Computed values

- InGaAlP3 [No. 156], +2.4% uniaxial strain parallel to [0001]: LDA hole mass (harmonic mean over directions) 0.230 m_e, energy relative to the unstrained cell 5.418 meV/atom, uniaxial stress, positive in tension 3.400 GPa
- ZrNb3C4 [No. 221]: PBE density of states within about 0.4 eV of the Fermi level 0.334 states/eV per atom